We ran DFT (r2SCAN) on triclinic AsS3Sb [No. 2] (remark: the crystal is unstable) and found that its −ΔE_rxn for O2 uptake is 3.87 eV per molecule.